DFT results

Formula; Symmetry; System; Method; Remark; Result; lab value
rock salt NaCl; #225; at 4 GPa; DFT-PBEsol; -; "lattice parameter a 5.385 angstrom; volumetric mass density 2.485 g/cm3; mean NN distance 2.693 angstrom; minimum first-shell distance around Na 2.693 angstrom; maximum first-shell Na–neighbour separation r_max 2.693 angstrom; volumetric strain -11.00 %"; "NaCl (NaCl type, Fm-3m) at ambient pressure: a = 5.63 Å (298 K); NaCl (rock salt, Fm-3m) at ambient pressure: density 2.165 g/cm³"
Ti4ON3; R-3m; -; r²SCAN with the coupling to phonons; -; r2SCAN Sommerfeld coefficient 15.62 mJ/(mol K²); -
cubic rhenium(VI) oxide; #221; -; DFT (r2SCAN); doubtful; ρ(300 K) 5.7 μΩ-cm; resistivity 10 μΩ cm (300 K)
WMnZnBr₇; #5; -; r²SCAN+U+rVV10; -; energy relative to competing phases 52 meV atom⁻¹; -
AlCoRbAs₂; #131; -; r²SCAN+rVV10; -; volume per atom 23.1 Å³ per atom; -
Tl2SnTe2; P-1; no spin; r²SCAN+rVV10; -; volume per atom 33.1 Å³ per atom; -
ordered ScSb₀.₅P₀.₅; #123; -; PET-OMAD-S (machine-learned potential); -; "polycrystalline shear modulus in the Voigt-Reuss-Hill approximation 45.65 GPa; Young's modulus (Voigt–Reuss–Hill average) 116.3 GPa; Γ-point frequency of the computational cell's topmost phonon branch 290.2 cm-1; alloy formation enthalpy from the Fm3̄m parent compounds ScSb and ScP 125.9 meV atom⁻¹; νH 0.273; longitudinal wave speed cL in a polycrystal 5.580 km/s"; -
CuAu-ordered GaAlAs2; P-4m2; +2% biaxial strain in the (001) plane; DFT-PBE; doubtful; total (electronic + ionic) dielectric constant 15.2; -
LuZr2N2; R-3m; -; DFT (r2SCAN); -; magnetic moment 0.07 Bohr magnetons per atom; -
Cu₃PoS₃Cl; #160; -; hybrid DFT (HSE06); -; enthalpy of formation -0.33 eV atom⁻¹; -
ThTeF₂; #129; -; r²SCAN+D4; -; volume per atom 22.8 Å³ per atom; -
tetragonal AISe; -; -; hybrid DFT (HSE06); -; theoretical bandgap energy 0.93 eV; band gap 1.25 eV (chalcopyrite)
Li₄HCl₃; #221; -; DFT-PBEsol; -; "mean high-frequency relative permittivity 3.244; mean long-wavelength refractive index 1.801; birefringence n∥ − n⊥ relative to the optic axis 0.000"; -
Cs4Sb2Br3Cl9; Amm2; -; HSEsol; -; magnetic moment 0.00 Bohr magnetons per atom; -
L10 HgPd; -; -; r²SCAN+rVV10; -; magnetic moment 0.00 Bohr magnetons per atom; -
Re₂CsO₆; #227; -; hybrid DFT (HSE06); -; highest spin magnetic moment among all atomic sites 1.323 μB; -
SnNb₂B; #194; -; r²SCAN, for the best-conducting or the mean polarisation; -; energy of the lowest-lying plasmon mode for the most conducting or the mean polarization 19.09 eV; -
Ni₂Ca₆Si; #164; -; DFT (r2SCAN); -; "lowest principal plasma energy 3.62 eV; fraction of incident solar radiation absorbed by a flat surface 29 %; −ε′/ε″ (633 nm) 1.70; optical reflectivity at a wavelength of 633 nm 72 %; visible light transmittance of a film 10 nm thick 63 %; polarization-dependent reflectance difference (633 nm) 12 points"; -
Pt₃YGe; #99; -; DFT (r2SCAN); -; "volumetric mass density 13.21 g/cm3; D(EF) 0.39 per eV per atom"; -
AuRbBr₃; #12; -; r²SCAN+rVV10 with independent particles and HSE06's gap; on HSE06's gap; "photovoltaic efficiency limit for an absorber thickness of 30 nm 16.2 %; absorption coefficient at 589 nm 34.35 per μm"; -
antifluorite Na2S; Fm-3m; -; GW (G0W0@PBE); -; theoretical bandgap energy 4.24 eV; -
InBi₂O₃I₃; #59; -; hybrid DFT (HSE06); -; theoretical bandgap energy 1.86 eV; -
MgCuAs; Pnma; -; HSE06+D3; -; theoretical bandgap energy 0.22 eV; -
Mo₉Tl₂S₁₁; #167; (011̄2) surface; RPBE; -; RPBE-calculated hydrogen adsorption energy ΔE_H* 0.40 eV; -